## tetragonal Sc$_2$VPO$_8$ [I-4m2]
HSE06+BSE results
binding energy of the lowest zero-momentum exciton: 0.877 eV
lowest dipole-allowed exciton energy: 3.827 eV
BSE refractive index at 589 nm: 2.143